| crystal | space group | system | method | remark | result |
|---|---|---|---|---|---|
| monoclinic hafnium oxide | P2₁/c | tantalum–lanthanum defect pair (Ta_{Hf}–La_{Hf}) | HSE | the host may rearrange around La_Hf–Ta_Hf(+2); shallow levels aren't counted | highest stable q 2 e |
| 4H-SiC | P63mc | B on C's site next to B on Si's site | HSE | shallow levels aren't counted | highest stable q 0 e; q_min (most negative stable charge) -2 e |